[PBEsol] Al3Ga2InP6 (space group No. 8): volume of the conventional unit cell (Z = 2) = 506.0 Å³
[HSE06] AgK3Na2Te3 (space group No. 38): volume of the unit cell = 581.5 Å³, number of formula units Z = 2, volume per atom = 32.31 Å³
[OFR2] AsBaPt2 (space group No. 122): volume of the conventional unit cell (16 atoms) = 433.5 Å³
[LDA] CuIn5Y (space group No. 123): cell volume = 152.8 Å³, number of formula units Z = 1